DFT results

Ni₂MgLa₂ (P4/mbm); r2SCAN meta-GGA; Fermi-level DOS projected onto La 5d orbitals (per eV per La atom) 0.93; Fermi-level DOS projected onto La 4f orbitals (per eV per La atom) 0.090; Fermi-level DOS projected onto Ni 3d orbitals (per eV per Ni atom) 0.34
Zn₂Ir₃Si (Cmmm); r2SCAN meta-GGA; Fermi-level DOS projected onto Ir 5d orbitals (per eV per Ir atom) 0.22; Fermi-level DOS projected onto Zn 3d orbitals (per eV per Zn atom) 0.011; Fermi-level DOS projected onto Si 3p orbitals (per eV per Si atom) 0.089
CrTaHf (Imma); r2SCAN meta-GGA; Fermi-level DOS projected onto Hf 5d orbitals (per eV per Hf atom) 1.07; Fermi-level DOS projected onto Ta 5d orbitals (per eV per Ta atom) 0.83; Fermi-level DOS projected onto Cr 3d orbitals (per eV per Cr atom) 0.94
CaGa2 (P63/mmc); r2SCAN meta-GGA; Fermi-level DOS projected onto Ca 3d orbitals (per eV per Ca atom) 0.11; Fermi-level DOS projected onto Ga 4s orbitals (per eV per Ga atom) 0.013; Fermi-level DOS projected onto Ga 4p orbitals (per eV per Ga atom) 0.059
PdIrY₂ (Fm3̄m); r2SCAN meta-GGA; Fermi-level DOS projected onto Y 4d orbitals (per eV per Y atom) 0.44; Fermi-level DOS projected onto Ir 5d orbitals (per eV per Ir atom) 0.28; Fermi-level DOS projected onto Pd 4d orbitals (per eV per Pd atom) 0.17
Bi₃Pd₄Ba₂As (P4̄m2); r²SCAN+rVV10; Fermi-level DOS projected onto Ba 5d orbitals (per eV per Ba atom) 0.49; Fermi-level DOS projected onto Pd 4d orbitals (per eV per Pd atom) 0.36; Fermi-level DOS projected onto Bi 6s orbitals (per eV per Bi atom) 0.029; Fermi-level DOS projected onto Bi 6p orbitals (per eV per Bi atom) 0.68; Fermi-level DOS projected onto As 4s orbitals (per eV per As atom) 0.10; Fermi-level DOS projected onto As 4p orbitals (per eV per As atom) 0.45
MnNb₂ (I4/mmm); r2SCAN meta-GGA; Fermi-level DOS projected onto Nb 4d orbitals (per eV per Nb atom) 0.40; Fermi-level DOS projected onto Mn 3d orbitals (per eV per Mn atom) 0.38
CuAu8Ga2 (C2/m); r2SCAN meta-GGA; Fermi-level DOS projected onto Cu 3d orbitals (per eV per Cu atom) 0.11; Fermi-level DOS projected onto Au 5d orbitals (per eV per Au atom) 0.079; Fermi-level DOS projected onto Ga 4s orbitals (per eV per Ga atom) 0.098; Fermi-level DOS projected onto Ga 4p orbitals (per eV per Ga atom) 0.40
InAgSr₂ (Fm3̄m); r2SCAN meta-GGA; Fermi-level DOS projected onto Sr 4d orbitals (per eV per Sr atom) 0.56; Fermi-level DOS projected onto Ag 4d orbitals (per eV per Ag atom) 0.063; Fermi-level DOS projected onto In 5s orbitals (per eV per In atom) 0.016; Fermi-level DOS projected onto In 5p orbitals (per eV per In atom) 1.52
PtIrRhCo (P4mm); r2SCAN meta-GGA; Fermi-level DOS projected onto Co 3d orbitals (per eV per Co atom) 1.21; Fermi-level DOS projected onto Rh 4d orbitals (per eV per Rh atom) 1.06; Fermi-level DOS projected onto Ir 5d orbitals (per eV per Ir atom) 0.97; Fermi-level DOS projected onto Pt 5d orbitals (per eV per Pt atom) 0.60
PtV₂TiN (P4/mmm); r2SCAN meta-GGA; Fermi-level DOS projected onto Ti 3d orbitals (per eV per Ti atom) 0.30; Fermi-level DOS projected onto V 3d orbitals (per eV per V atom) 0.58; Fermi-level DOS projected onto Pt 5d orbitals (per eV per Pt atom) 0.21; Fermi-level DOS projected onto N 2p orbitals (per eV per N atom) 0.021
Ti₆Si₂S (P6̄2m); r2SCAN meta-GGA; Fermi-level DOS projected onto Ti 3d orbitals (per eV per Ti atom) 0.85; Fermi-level DOS projected onto Si 3p orbitals (per eV per Si atom) 0.13; Fermi-level DOS projected onto S 3p orbitals (per eV per S atom) 0.051
Ni₇Yb₃B₂ (P6₃/mmc); r2SCAN meta-GGA; Fermi-level DOS projected onto Yb 5d orbitals (per eV per Yb atom) 0.27; Fermi-level DOS projected onto Yb 4f orbitals (per eV per Yb atom) 3.56; Fermi-level DOS projected onto Ni 3d orbitals (per eV per Ni atom) 0.30; Fermi-level DOS projected onto B 2p orbitals (per eV per B atom) 0.17
Ni₆Sc₃Ge₂ (Im3̄m); r2SCAN meta-GGA; Fermi-level DOS projected onto Sc 3d orbitals (per eV per Sc atom) 0.49; Fermi-level DOS projected onto Ni 3d orbitals (per eV per Ni atom) 0.44; Fermi-level DOS projected onto Ge 4s orbitals (per eV per Ge atom) 0.014; Fermi-level DOS projected onto Ge 4p orbitals (per eV per Ge atom) 0.50
LaBiSb (Cmce); r²SCAN+rVV10; Fermi-level DOS projected onto La 5d orbitals (per eV per La atom) 0.14; Fermi-level DOS projected onto La 4f orbitals (per eV per La atom) 0.054; Fermi-level DOS projected onto Bi 6s orbitals (per eV per Bi atom) 0.026; Fermi-level DOS projected onto Bi 6p orbitals (per eV per Bi atom) 0.25; Fermi-level DOS projected onto Sb 5s orbitals (per eV per Sb atom) 0.003; Fermi-level DOS projected onto Sb 5p orbitals (per eV per Sb atom) 0.28
ZnEuCsTe₃ (Cmcm); r²SCAN+rVV10; Fermi-level DOS projected onto Eu 5d orbitals (per eV per Eu atom) 0.061; Fermi-level DOS projected onto Eu 4f orbitals (per eV per Eu atom) 1.62; Fermi-level DOS projected onto Zn 3d orbitals (per eV per Zn atom) 0.012; Fermi-level DOS projected onto Te 5s orbitals (per eV per Te atom) 0.002; Fermi-level DOS projected onto Te 5p orbitals (per eV per Te atom) 0.45
Sc3Hf3FeTe2 (Amm2); r2SCAN meta-GGA; Fermi-level DOS projected onto Sc 3d orbitals (per eV per Sc atom) 0.86; Fermi-level DOS projected onto Hf 5d orbitals (per eV per Hf atom) 0.81; Fermi-level DOS projected onto Fe 3d orbitals (per eV per Fe atom) 0.71; Fermi-level DOS projected onto Te 5s orbitals (per eV per Te atom) 0.004; Fermi-level DOS projected onto Te 5p orbitals (per eV per Te atom) 0.054
AuIrTi (Cmcm); r2SCAN meta-GGA; Fermi-level DOS projected onto Ti 3d orbitals (per eV per Ti atom) 0.52; Fermi-level DOS projected onto Ir 5d orbitals (per eV per Ir atom) 0.20; Fermi-level DOS projected onto Au 5d orbitals (per eV per Au atom) 0.051
SrMg3Rh2 (P6/mmm); r2SCAN meta-GGA; Fermi-level DOS projected onto Sr 4d orbitals (per eV per Sr atom) 0.34; Fermi-level DOS projected onto Rh 4d orbitals (per eV per Rh atom) 0.40
InTl₃Se₂ (C2/m); r²SCAN+rVV10; Fermi-level DOS projected onto Tl 6s orbitals (per eV per Tl atom) 0.021; Fermi-level DOS projected onto Tl 6p orbitals (per eV per Tl atom) 0.13; Fermi-level DOS projected onto In 5s orbitals (per eV per In atom) 0.077; Fermi-level DOS projected onto In 5p orbitals (per eV per In atom) 0.13; Fermi-level DOS projected onto Se 4p orbitals (per eV per Se atom) 0.070
Zn₄Cu₅V (P4/mmm); r2SCAN meta-GGA; Fermi-level DOS projected onto V 3d orbitals (per eV per V atom) 0.87; Fermi-level DOS projected onto Cu 3d orbitals (per eV per Cu atom) 0.070; Fermi-level DOS projected onto Zn 3d orbitals (per eV per Zn atom) 0.005
SrNiIn5 (P4/mmm); r2SCAN meta-GGA; Fermi-level DOS projected onto Sr 4d orbitals (per eV per Sr atom) 0.36; Fermi-level DOS projected onto Ni 3d orbitals (per eV per Ni atom) 0.45; Fermi-level DOS projected onto In 5s orbitals (per eV per In atom) 0.078; Fermi-level DOS projected onto In 5p orbitals (per eV per In atom) 0.30
Ni₂Hf₂P₃ (C2/m); r2SCAN meta-GGA; Fermi-level DOS projected onto Hf 5d orbitals (per eV per Hf atom) 0.39; Fermi-level DOS projected onto Ni 3d orbitals (per eV per Ni atom) 0.49; Fermi-level DOS projected onto P 3p orbitals (per eV per P atom) 0.23
PtCoVTa (Pmmm); r2SCAN meta-GGA; Fermi-level DOS projected onto Ta 5d orbitals (per eV per Ta atom) 0.52; Fermi-level DOS projected onto V 3d orbitals (per eV per V atom) 0.88; Fermi-level DOS projected onto Co 3d orbitals (per eV per Co atom) 0.37; Fermi-level DOS projected onto Pt 5d orbitals (per eV per Pt atom) 0.19